First-principles data

EAM (force field) run on alpha-Ti finished: unit cell volume (2 atoms) = 35.74 Å³
LAK run on LiMgP [P4/nmm, tetragonal] finished: unit cell volume = 111.4 Å³, number of formula units Z = 2, volume per atom = 18.57 Å³
PET-OMat-S (machine-learned potential) run on HfMoNbO8V [Pmmm, orthorhombic] finished: unit cell volume (Z = 1) = 144.6 Å³
PET-OMAD-S (machine-learned potential) run on GeSi [P3m1, trigonal] finished: unit cell volume (6 atoms) = 127.6 Å³
PBEsol run on Bi3La4Te [P2/c, monoclinic] finished: unit cell volume = 553.7 Å³, number of formula units Z = 2, volume per atom = 34.61 Å³
r²SCAN run on Zr2CoAg2 [I4/mmm] finished: unit cell volume = 180.0 Å³, number of formula units Z = 2
HSE06 run on CSW [P63mc, hexagonal] finished: unit cell volume = 74.88 Å³, number of formula units Z = 2, volume per atom = 12.48 Å³
TM run on MgCd5S2Te4 [P3m1] finished: unit cell volume = 370.0 Å³, number of atoms in the cell = 12
r2SCAN+U run on CoNiO2 [P4/mmm, tetragonal] finished: unit cell volume = 37.68 Å³, number of atoms in the cell = 4
rev-vdW-DF2 run on AlAs2Ga2N [I-4m2, tetragonal] finished: unit cell volume (Z = 2) = 229.3 Å³
rev-vdW-DF2 run on HfS6Zr2 [C2/m, monoclinic] finished: unit cell volume = 400.4 Å³, number of formula units Z = 2
PET-OMat-S (machine-learned potential) run on Pt3V2Zn [P4/mmm, tetragonal] finished: unit cell volume = 86.50 Å³, number of atoms in the cell = 6